First-principles data

Sr(OH)2 in Pnma; diffusion Monte Carlo on cohesion (with LDA's fixed nodes); DMC atomization energy per atom: 4.35 eV/atom
cubic PbTiO3(110) grown on cubic BaSnO3(110), coincidence cell 3; r2SCAN+rVV10 with HSE06 band edges; valence band offset Ev(PbTiO3) − Ev(BaSnO3): 0.968 eV; conduction band offset Ec(PbTiO3) − Ec(BaSnO3): 1.09 eV
CrSiTe3 in R-3; r2SCAN+SOC; Si orbital magnetic moment (spin quantization axis along c): 0.003 Bohr magnetons; orbital moment per Cr atom (M ∥ a): 0.029 Bohr magnetons; orbital moment per Si atom (M ∥ a): 0.000 Bohr magnetons
MnP-type PdSi(110), d_slab = 4.4 Å; rev-vdW-DF2 (remark: doubtful: it includes the strain energy of another functional's geometry); E_surf: 1.76 J/m2
Cu2Al2SeS3 in C2, Cr on Cu's site; HSE06 hybrid DFT; E(0/+1) - E_VBM: 0.95 eV; donor ionization energy (0/+1): 1.90 eV; acceptor ionization energy (-1/0): 2.83 eV; E_CBM - E(-1/0): 0.02 eV
Ca2CuO2Cl in R-3m; PET-OMAD-S+D3(BJ) (machine-learned potential); elastic modulus C44: 28.68 GPa; Poisson's ratio (Voigt–Reuss–Hill average): 0.306; longitudinal wave speed cL in a polycrystal: 5.704 km s⁻¹; shear sound speed (polycrystalline): 3.014 km s⁻¹; Debye temperature from elastic wave velocities: 389.4 K
Co2RuPdCu3 in Fmm2; PBEsol+DMFT; max. long-lived d moment (PM state): 1.646 Bohr magnetons; largest instantaneous d-shell magnetic moment: 1.856 Bohr magnetons
K3LiP2O7 in C2221; r2SCAN meta-GGA (remark: without LO-TO splitting); maximum zone-center phonon frequency (no LO-TO splitting): 1150 cm-1
KRhO3 in R-3; r2SCAN meta-GGA; volume: 14.4 A^3/atom
RbPaTe3 in P63/mmc; r2SCAN+rVV10 (remark: elastically unstable); density: 5.66 g cm⁻³
TaNi2/CdS(10-10); r2SCAN meta-GGA; specific interfacial energy: 0.85 J/m2
Magnéli phase V6O11; r2SCAN+U; net magnetic moment μ: 0.47 μB per atom
Zr2Mn4P3 in Amm2, double counting: fixed, bands: r2scan, kelvin: 600; r2SCAN+DMFT at 600 K with a fixed double counting; share of the density of states projected onto magnetic ions at the poorer gap edge in dynamical mean-field theory (0 if there is no gap or a wide band sets it): 0.00 %
VP2 in C2/m; r2SCAN meta-GGA; elastic shear modulus: 130 GPa; E-modulus: 308 GPa; Poisson's ratio: 0.18; density: 4.59 g cm⁻³; bulk modulus under hydrostatic loading: 159 GPa; universal anisotropy factor AU: 0.24; vs measured: density 4.557 g/cm³ (X-ray)
Sr3MgIn2 in Cmmm; r2SCAN meta-GGA; average QTAIM charge of Sr: 1.24 e; average QTAIM charge of Mg: -0.67 e; average QTAIM charge of In: -1.52 e
ZnGeO3 in Amm2; r2SCAN meta-GGA; refractive index na (E ∥ a): 1.820; refractive index nb (E ∥ b): 1.800; nc: 1.663